O2 Si1 [No. 148], electrons
functional: HSE06 with spin–orbit coupling
thermopower at 600 K for a doping level of 1e+18 cm⁻³: -521 uV/K
thermopower at 600 K for a doping level of 1e+19 cm⁻³: -325 uV/K
thermopower at 600 K for a doping level of 1e+20 cm⁻³: -144 uV/K